First-principles data

With PBEsol, we obtain for AlCu5 (P2/m) a cell volume (6 atoms) of 70.92 Å³ and a volume per atom of 11.82 Å³. With PET-OMat-S (machine-learned potential), we obtain for Ni<sub>2</sub>Co<sub>2</sub>GeSi<sub>3</sub> (Pm) a unit cell volume of 98.51 Å³, a number of formula units Z of 1 and a volume per atom of 12.31 Å³. Calculations on Ir<sub>2</sub>PdSi<sub>2</sub> (P-3m1) with PBEsol yield a unit-cell volume (Z = 1) of 71.45 Å³. With PBEsol, we obtain for Re<sub>7</sub>B<sub>3</sub> (P6<sub>3</sub>mc) a unit cell volume of 236.2 Å³ and a number of atoms in the cell of 20. Calculations on IrSr (R-3m) with r²SCAN+rVV10 yield a cell volume (hexagonal axes, 12 atoms) of 394.4 Å³ and a volume per atom of 32.87 Å³. With r2SCAN, we obtain for Pb<sub>8</sub>Mg<sub>15</sub>Pm (F-43m) a cell volume (Z = 4) of 2625 Å³ and a volume per atom of 27.34 Å³. Calculations on Li2H2OTe (Pm) with PBE+D3(BJ) yield a unit-cell volume (Z = 1) of 76.10 Å³. With optB86b-vdW, we obtain for NbCrC<sub>2</sub> (Pmm2) a volume of the conventional unit cell of 40.06 Å³ and a number of atoms in the cell of 4. With LDA, we obtain for PdCa<sub>5</sub> (P-62m) a volume of the conventional unit cell (6 atoms) of 179.1 Å³. With PBE, we obtain for Al<sub>2</sub>NiRh (P4/mmm) a cell volume V of 51.46 Å³ and a number of formula units Z of 1. Calculations on AlInAu<sub>2</sub>Se<sub>4</sub> (I-4) with r²SCAN+rVV10 yield a volume of the conventional unit cell of 408.3 Å³ and a number of formula units Z of 2. Calculations on In<sub>2</sub>Zn<sub>5</sub>Te<sub>8</sub> (C2) with HSE06 yield a cell volume V (30 atoms) of 946.5 Å³.